DFT results

Task: estimate the PBEsol result for rocksalt scandium mononitride [Fm-3m].
Answer: cell volume 89.03 Å³ and number of atoms in the cell 8

Task: estimate the optB86b-vdW result for RbTiO(PO4) [Pna21].
Answer: cell volume (Z = 8) 896.6 Å³

Task: estimate the LDA result for SiGeS2Se2 [P1].
Answer: cell volume (12 atoms) 278.3 Å³

Q: What does BEEF-vdW give for Ba6NiAg [P-31c]?
A: The cell volume (16 atoms) is 839.4 Å³.

Task: estimate the HSE06 result for BeZnSi2Sb4 [I-4].
Answer: cell volume (16 atoms) 414.6 Å³

Q: What does r2SCAN+rVV10 give for CsAgH2 [R-3m]?
A: The cell volume (hexagonal axes) is 353.8 Å³, the number of formula units Z is 3 and the volume per atom is 29.48 Å³.

Q: What does PBEsol give for Ca6SSe3Te2 [C2/m]?
A: The cell volume is 643.6 Å³, the number of atoms in the cell is 24 and the volume per atom is 26.82 Å³.

Task: estimate the PET-MAD-S 1.6 (machine-learned potential) result for TaW7 [P2/m].
Answer: cell volume (Z = 1) 129.3 Å³ and volume per atom 16.16 Å³